CClN [R3m]
functional: r2SCAN+D4
conventional cell volume (hexagonal axes): 173.8 Å³
number of atoms in the cell: 9

Cu3Cr2F17 [P-1]
functional: r2SCAN+U+rVV10
unit-cell volume: 523.2 Å³
number of atoms in the cell: 44